Calculated properties

r2SCAN meta-GGA predicts that MgZr2Pd3 [P4/mmm] has a closest Mg–Pd contact distance of 2.80 Å and a closest Zr–Pd contact distance of 2.84 Å.

r2SCAN meta-GGA gives Bi2 Hf6 V1 [P-62m] a net spin moment of 0.0 Bohr magnetons per atom.

r2SCAN meta-GGA predicts that Sc3PtGe3 [C2/m] has a (ρλ)_max (worst transport axis) of 30.7 ×10⁻¹⁶ Ω m².

rVV10 predicts that Co1 Fe1 Ti1 V1 [F-43m] (remark: doubtful: it includes the strain energy of another functional's geometry) has a formation energy of -0.3 eV/atom.

r2SCAN with HSE06 band edges gives Sb substituting for Sn in chalcopyrite MgSnP2 a PL band width W(300 K) for hole capture by the 0 state of 0.29 eV.

r2SCAN+rVV10 predicts that F1 O4 Pb1 Re1 [C2/m] has a principal EFG component Vzz at the Pb site of -26.4 ×10²¹ V/m², a lead electric field gradient (EFG) asymmetry parameter of 0.38, a principal EFG component Vzz at the Re site of -8.00 ×10²¹ V/m², a rhenium electric field gradient (EFG) asymmetry parameter of 0.02, a magnitude of e²qQ/h at the Re site of 375 MHz and a highest Re NQR frequency of 113 MHz.

r2SCAN+rVV10 gives Pt1 Se6 Ti2 [C2/m] a closest Pt–Se contact distance of 2.51 Å and a closest Ti–Se contact distance of 2.54 Å.

r2SCAN meta-GGA predicts that Gd2 Mg1 O6 Ti1 [P21/c] has a net spin moment of 0.0 Bohr magnetons per atom.

r2SCAN+rVV10 predicts that the 119Sn Mössbauer effect in Sn1 Te1 [P63/mmc] has a Sn isomer shift δ (vs. CaSnO3 or SnO2) of 3.57 mm/s, a Sn quadrupole splitting of 0.07 mm/s, a principal EFG component Vzz at the Sn site of -0.79 ×10²¹ V/m² and a tin electric field gradient (EFG) asymmetry parameter of 0.00.

r2SCAN meta-GGA gives Ca2 Ge4 Ir1 Ni3 [P-4m2] a C_abs/V of a small sphere in water (400–700 nm) of 25 μm²/μm³ and a C_abs/V of a small sphere in water (700–1350 nm) of 4.8 μm²/μm³.

revPBE gives orthorhombic GdMnO3 a m_spin(Gd) of 6.79 Bohr magnetons and a m_spin(Mn) of 3.17 Bohr magnetons.

r2SCAN+D4 gives H3 I1 Li2 O6 [Cm] a net spin moment of 0.0 Bohr magnetons per atom.

DFT-LDA predicts that the (100) face of In1 N6 Sc2 Y3 [C2/m] (10.0 Å thick film) (remark: doubtful: it includes the strain energy of another functional's geometry) has a surface energy σ of 2.6 J m⁻².

r2SCAN with HSE06 band edges predicts that Te substituting for As in As5 Co5 Ta4 [I-4] (Wyckoff 2c, x = 0, y = 0.5, z = 0.25, in the chemical potential limit that most favors the defect) has a formation energy E_f of the defect with charge +1 for a Fermi level at the top of the valence band of -0.74 eV and a formation energy E_f of the defect with charge 0 for a Fermi level at the top of the valence band of 1.09 eV.

r2SCAN+rVV10 predicts that ReI3 [P21/m] has an electron density-of-states effective mass of 7.9 m_e, a conduction-band effective DOS at room temperature of 5.6e+20 cm^-3, an energy offset of the second conduction band from the first of 0.00 eV, an effective mass of a hole (m*h) of 4.1 m_e, a hole DOS effective mass of 3.6 m_e and a Nv at room temperature of 1.7e+20 cm^-3.

r2SCAN+rVV10 predicts that amorphous Si46Te31S23 (remark: a learned potential made the glass) has an optical relative permittivity ε_opt of 7.59 and an ε_static of 9.84.